Calculated properties

We ran r2SCAN on tetragonal Zr$_{4}$Nb$_{3}$ in I4/mmm and found that its density of states within about 0.2 eV of the Fermi energy is 1.820 states/eV per atom.

When Si on Ga's site in chalcopyrite CuGaSe2 in I-42d (in the growth that favours it most) is calculated with r2SCAN with HSE06 band edges (remark: further charges may be stable), the formation energy at the VBM for charge state +1 is -0.11 eV, the formation energy at the VBM for charge state 0 is 1.23 eV and the formation energy at the VBM for charge state -1 is 2.96 eV.

We ran r2SCAN + spin-orbit coupling on monoclinic HgPdP$_{2}$O$_{7}$ in C2/c and found that its hole-band spin splitting is 0.00 meV, its k-linear spin-splitting coefficient of the valence band is 0.00 eV Å, its CB spin splitting is 0.00 meV and its conduction-band spin-splitting coefficient α is 0.00 eV Å.

We ran r2SCAN+rVV10 on monoclinic GaAl$_{2}$Sb$_{3}$ in Cc and found that its electron density-of-states effective mass is 1.5 m_0, its conduction band effective density of states N$_{c}$ at 300 K is 4.8e+19 per cm³, its splitting between the lowest and second-lowest conduction bands is 0.00 eV, its hole effective mass is 0.37 m_0, its density-of-states mass m$_{d}$* for holes is 1.1 m_0 and its hole effective density of states (Nv) at 300 K is 2.8e+19 per cm³.

When SrSc(BO3)2 in R-3 is calculated with r2SCAN (remark: may be too low, without LO-TO splitting), the highest lattice vibrational frequency is 1242 cm-1.

When rhombohedral Cu$_{5}$Ga$_{2}$Al$_{3}$O$_{10}$ in R$\bar{3}$m is calculated with r2SCAN, the net spin moment is 0.0 Bohr magnetons per atom.

We ran r2SCAN on monoclinic Fe$_{2}$Ni$_{8}$Ge in C2/m and found that its average net Bader charge per Fe atom is 0.45 e, its average net Bader charge per Ni atom is -0.13 e and its average net Bader charge per Ge atom is 0.12 e.

When holes in KCaBe2(BO3)2F in P-31c is calculated with HSE06 + spin-orbit coupling, the thermoelectric power (TEP) at 300 K with doping of 1e+18 per cubic centimetre is 755 uV/K, the thermoelectric power (TEP) at 300 K with doping of 1e+19 per cubic centimetre is 557 uV/K, the thermoelectric power (TEP) at 300 K with doping of 1e+20 per cubic centimetre is 358 uV/K and the thermoelectric power (TEP) at 300 K with doping of 1e+21 per cubic centimetre is 158 uV/K.